* Sr₃Pb(CO₃)₄ (space group R32, No. 155): r²SCAN shifted to the HSE06 gap onset of direct absorption at 1 per μm 5.77 eV, calculated onset above band gap 0.12 eV, onset of direct absorption at 10 per μm 5.77 eV, direct absorption at 589 nm 0.00 per μm, efficiency of an ideal solar cell 0.5 μm thick by direct absorption 0.0 %
* Hf4Pt3Ag (space group Pm): r²SCAN elastic Debye temperature 218.2 K